First-principles data

1. cesium hydride (CsH) [Pm3̄m, #221]: PBE+D3(BJ) unit cell volume 54.40 Å³, number of formula units Z 1, volume per atom 27.20 Å³
2. orthorhombic Cu₃AsS₄: HSE06 hybrid DFT unit cell volume 295.4 Å³, number of atoms in the cell 16
3. Sc3PtO [Pm-3m]: DFT-LDA unit cell volume (5 atoms) 75.81 Å³
4. In₄Sb₃As [Pm3̄m, #221]: PET-OMAD-S (machine-learned potential) unit cell volume 210.6 Å³, number of formula units Z 1
5. Ga₂Se₅ [C2/m, #12]: rev-vdW-DF2 unit cell volume (Z = 2) 348.4 Å³
6. GaTi₂SiN₅ [P2₁/c, #14]: r2SCAN meta-GGA unit cell volume (72 atoms) 820.1 Å³
7. layered perovskite distrontium ruthenate [I4/mmm, #139]: DFT-LDA unit cell volume (14 atoms) 180.5 Å³
8. cubic K₃ScF₆: WC unit cell volume (40 atoms) 717.5 Å³, volume per atom 17.94 Å³
9. Ag₂₃CdTcSb₇O₃₂ [C2, #5]: r2SCAN meta-GGA unit cell volume (Z = 2) 1770 Å³
10. CaMg₃H₄N₄ [P2, #3]: r²SCAN+rVV10 unit cell volume 124.4 Å³, number of formula units Z 1
11. La₂WN₃ [C2/m, #12]: r2SCAN meta-GGA unit cell volume (Z = 4) 375.4 Å³
12. D023 zirconium trialuminide: AM05 unit cell volume 272.3 Å³, number of formula units Z 4
13. Zn₂SiSeS₃ [P1, #1]: HSE06 hybrid DFT unit cell volume 148.2 Å³, number of formula units Z 1
14. Li₃Mo₂AlO₆ [C2/m, #12]: DFT-LDA unit cell volume (Z = 2) 204.5 Å³, volume per atom 8.523 Å³
15. SrMgTl₂ [Fm3̄m, #225]: TPSS unit cell volume 456.0 Å³, number of atoms in the cell 16, volume per atom 28.50 Å³
16. WAlO4 [Cmmm]: r2SCAN meta-GGA unit cell volume (12 atoms) 119.2 Å³, volume per atom 9.936 Å³
17. Mo₂Al₁₃ [P1̄, #2]: r2SCAN meta-GGA unit cell volume 238.9 Å³, number of atoms in the cell 15
18. CaLu₃CO₃ [R3m, #160]: r2SCAN meta-GGA unit cell volume (hexagonal axes) 329.0 Å³, number of atoms in the cell 24
19. Y₃C [C2/m, #12]: r²SCAN+D4 unit cell volume 413.1 Å³, number of atoms in the cell 16
20. half-Heusler HfPtGe: PET-MAD-S 1.6 (machine-learned potential) unit cell volume (Z = 4) 229.4 Å³
21. C₂₆H₃₄Br₂N₂ [P1̄, #2]: r²SCAN+rVV10 unit cell volume 574.1 Å³, number of formula units Z 1
22. sodium indium tungstate (NaInW₂O₈) [P2/c, #13]: r2SCAN meta-GGA unit cell volume (Z = 2) 296.2 Å³, volume per atom 12.34 Å³
23. MgFe2O4 [Fd-3m]: MACE-MPA-0 (machine-learned potential) (remark: not the ground state) unit cell volume 636.8 Å³, number of atoms in the cell 56
24. Ba₄AsSe₂ [Cmcm, #63]: r2SCAN meta-GGA unit cell volume (Z = 4) 1099 Å³
25. CaCu₂Sc₂O₆ [I4/mmm, #139]: r²SCAN+U unit cell volume (22 atoms) 245.3 Å³
26. zincblende cadmium(II) sulfide [F4̄3m, #216]: PET-MAD-S 1.6 (machine-learned potential) unit cell volume (Z = 4) 203.0 Å³
27. Ba₂MnPt₂ [P3̄m1, #164]: r²SCAN+rVV10 unit cell volume 162.1 Å³, number of formula units Z 1
28. La₂Cu [I4/mcm, #140]: DFT (PBEsol) unit cell volume (12 atoms) 318.3 Å³, volume per atom 26.53 Å³
29. Cd₂SeTe [Pmn2₁, #31]: r2SCAN meta-GGA unit cell volume (8 atoms) 255.5 Å³, volume per atom 31.93 Å³
30. Co₂PdPtNi₈ [C2/m, #12]: r2SCAN meta-GGA unit cell volume (Z = 2) 275.0 Å³
31. Zr3As [I-4]: PET-OMat-S (machine-learned potential) unit cell volume 668.4 Å³, number of formula units Z 8, volume per atom 20.89 Å³
32. Al₃InAs₄ [P4̄3m, #215]: PBE+D3 unit cell volume 195.1 Å³, number of formula units Z 1, volume per atom 24.39 Å³